C$_{20}$H$_{25}$NO$_5$ in P1
functional: r²SCAN+rVV10
stiffness matrix element C$_{44}$: 7.3 GPa
stiffness matrix element C$_{55}$: 3.2 GPa
stiffness matrix element C$_{66}$: 5.0 GPa
stiffness matrix element C$_{14}$: -0.4 GPa
stiffness matrix element C$_{15}$: -0.3 GPa
stiffness matrix element C$_{16}$: -0.2 GPa

La2O2Se in P-3m1, La vacancy
functional: r²SCAN with HSE06 band edges
transition level (+/2-) above E$_v$: 0.88 eV
transition level (+/2-) below E$_c$: 2.50 eV
triple acceptor level (2-/3-) above E$_v$: 0.99 eV
triple acceptor level (2-/3-) below E$_c$: 2.40 eV

LaCuSn in P6$_3$/mmc
functional: r²SCAN + SOC
remark: The undoped crystal's own electrons and holes change the coefficient by 10 μV/K or more up to 10²⁰ per cm³ at 300 K, up to 10²¹ at 600 K and up to 10²¹ at 900 K, and the second set's often at heavier doping and lower temperature too. Those values, of which some even have their sign reversed, hang on the overlap, and on giving electrons and holes the same relaxation time. r2SCAN can close a real gap. HSE06 gives these bands no gap
ratio of electrical conductivity to relaxation time at 300 K without doping: 78 ×10¹⁸ per Ω m s
ratio of electrical conductivity to relaxation time at 600 K without doping: 77 ×10¹⁸ per Ω m s
ratio of electrical conductivity to relaxation time at 900 K without doping: 78 ×10¹⁸ per Ω m s

Ca$_2$ZnMnO$_5$ in Cmc2$_1$
functional: r²SCAN+U
T$_{CW}$: 98 K

Na$_2$CaVCl$_6$ in R3
functional: r²SCAN+U
basal-plane hole effective mass: 18 m₀
m*$_h$,∥c: 12 m₀

MgVPd4 in P4/mmm
functional: DFT (r2SCAN)
d(log moment)/d(log volume): 1.55
bulk modulus −V(∂P/∂V): 146 GPa

AgGa(SO$_4$)$_2$ in C2/m
functional: DFT (r2SCAN)
nearest-neighbour bond length d(S–O): 1.44 angstrom
nearest-neighbour bond length d(Ga–O): 1.93 angstrom
nearest-neighbour bond length d(Ag–O): 2.44 angstrom

VNiP in Pnma
functional: DFT (r2SCAN)
density of states at the Fermi level: 0.50 per eV per atom

Si$_{32}$As$_{24}$Se$_{44}$ glass
functional: r²SCAN+rVV10
remark: a learned potential made the glass; its conductivities tend to be high
Cahill minimum lattice thermal conductivity at 300 K: 0.33 W/(m K)
Cahill-Pohl minimum thermal conductivity at high temperature: 0.34 W/(m K)
longitudinal sound velocity: 2.70 km s⁻¹
shear sound velocity: 1.51 km s⁻¹

Ag9In2Bi in P4/mmm, neutral Ag vacancy (site 1 of 4), 24-atom cell
functional: HSE12s
electronic density of states near the Fermi level (within about 0.4 eV): 0.287 states/eV per atom

Pd$_6$InAs in P4/mmm
functional: DFT (r2SCAN)
shear modulus: 45.2 GPa
elastic modulus (E): 124 GPa
Poisson's ratio ν: 0.38
theoretical density: 11.1 g/cm^3
bulk modulus −V(∂P/∂V): 167 GPa
universal anisotropy index A^U: 0.88

wurtzite GaN in P63mc, C on N's site next to Li on Ga's site
functional: hybrid DFT (HSE06)
remark: C_N–Li_Ga can rearrange into a lower defect
transition level (+/2-) above E$_v$: 1.45 eV
transition level (+/2-) below E$_c$: 1.75 eV

Zr$_5$Zn$_2$ in C2/c
functional: DFT (r2SCAN)
colour parameter L*: 81
color coordinate a*: 0.00
CIE 1976 b* coordinate: 1
metric chroma C*$_{ab}$: 1

AuCl in P4$_2$/ncm
functional: hybrid DFT (HSE06)
computed E$_g$: 2.92 eV

La$_2$Re$_3$B$_7$ in Pcca
functional: DFT (r2SCAN)
plasma energy: 1.42 eV
RMS Fermi velocity: 2.06 ×10⁵ m/s
ρ·λ: 54.6 ×10⁻¹⁶ Ω m²
minimum plasma frequency: 1.29 eV
largest principal plasma frequency: 1.51 eV
electrical resistivity times electron mean free path (ρ·λ) for transport along the best axis: 44.9 ×10⁻¹⁶ Ω m²

ordered Ba$_{0.5}$Ca$_{0.5}$Al$_2$Se$_2$Te$_2$ in C222
functional: vdW-DF-C09
heat of formation: -1.07 eV/atom

Fe$_5$Sn in P$\bar{3}$m1
functional: DFT (r2SCAN)
theoretical density: 8.38 g/cm^3
energy above the lowest-energy combination of other phases: 49 meV per atom
crystal binding energy relative to isolated atoms: 4.38 eV/atom
DOS at E$_F$: 0.56 per eV per atom

monoclinic ZrO2 in P21/c, N on O's site next to a vacancy of O
functional: DFT (r2SCAN)
complex binding energy ((N$_{O}$–V$_{O}$)$^{4+}$ formed from N$_{O}^{2+}$ + V$_{O}^{2+}$, energy cost of separating the pair): -0.29 eV
complex binding energy ((N$_{O}$–V$_{O}$)$^{+}$ formed from N$_{O}^{-}$ + V$_{O}^{2+}$, energy cost of separating the pair): 0.81 eV
complex binding energy ((N$_{O}$–V$_{O}$)$^{0}$ formed from N$_{O}^{-}$ + V$_{O}^{+}$, energy cost of separating the pair): 0.47 eV
complex binding energy ((N$_{O}$–V$_{O}$)$^{-}$ formed from N$_{O}^{-}$ + V$_{O}^{0}$, energy cost of separating the pair): 0.14 eV

La8MgCo2 in C2/m
functional: DFT (r2SCAN)
La 5d projected DOS at the Fermi level (states/eV per La atom): 0.94
La 4f projected DOS at the Fermi level (states/eV per La atom): 0.10
Co 3d projected DOS at the Fermi level (states/eV per Co atom): 0.38

Sb in place of Si at the interface of Er3Si5(0001) on Si(111), 1.3×10¹⁴ per cm²
functional: DFT (r2SCAN)
remark: the Fermi level reaches a band edge; a lone dopant may differ; an idealized interface; this method failed its lab check
n-type SBH: 0.04 eV
Φ$_{Bp}$: 0.74 eV

SrPbO$_2$ in Pmc2$_1$
functional: rVV10
remark: doubtful: the cell and its end members may not have kept one structure
PbO–SrO mixing energy (Pbcm endmembers as reference): 4.073 meV per atom

MgNbCo$_2$, (110) slab, roughly 9 angstroms thick
functional: DFT (PBEsol)
workfunction: 4.33 eV

BiCr(PO$_4$)$_2$ in P$\bar{3}$m1
functional: r²SCAN+U
V/N: 12.3 Å³ per atom

GaH$_2$(BH$_4$) in C2/c
functional: r²SCAN+rVV10 shifted to the HSE06 gap
direct absorption edge (α = 1 μm⁻¹): 6.40 eV
computed absorption onset relative to the band gap: 0.25 eV
direct absorption edge (α = 10 μm⁻¹): 6.69 eV
α at 589 nm (direct transitions only): 0.00 per μm
theoretical maximum power conversion efficiency of a 0.5 μm thick solar cell from direct absorption: 0.0 %

La4ScZn5 in P4/mmm
functional: DFT (r2SCAN)
average partial charge on lanthanum by Bader partitioning: 1.08 e
average partial charge on scandium by Bader partitioning: 1.40 e
average partial charge on zinc by Bader partitioning: -1.15 e

MnCo$_3$ in Pm$\bar{3}$m
functional: OFR2
remark: doubtful
V/N: 10.7 Å³ per atom

ZnVO$_3$ in Cmcm
functional: DFT (LDA)
V/N: 13.5 Å³ per atom

Hg$_6$InAs$_3$Se$_{12}$ in R3m
functional: r²SCAN+rVV10
heat of formation: -0.19 eV/atom

2H-MoSe$_2$ in P6$_3$/mmc, As on the Se site
functional: r²SCAN+rVV10 with HSE06 band edges
acceptor level (0/-) above E$_v$: 0.08 eV
acceptor level (0/-) below E$_c$: 1.31 eV

CaCu$_2$SiS$_4$ in I$\bar{4}$2m
functional: DFT (r2SCAN)
computed direct gap E$_g$^dir: 2.30 eV

Ni$_{14}$GeSb in P4/mmm
functional: DFT (r2SCAN)
electric field gradient V$_{zz}$ at Ge: 0.53 ×10²¹ V/m²
EFG asymmetry (Ge): 0.00
Ge quadrupolar coupling constant C$_Q$ (absolute value): 2.53 MHz
maximum germanium nuclear quadrupole resonance (NQR) frequency: 0.422 MHz
electric field gradient V$_{zz}$ at Sb: 3.99 ×10²¹ V/m²
EFG asymmetry (Sb): 0.00

ordered Li$_4$OBr$_{1.5}$Cl$_{0.5}$ in Amm2
functional: hybrid DFT (HSE06)
computed E$_g$: 6.12 eV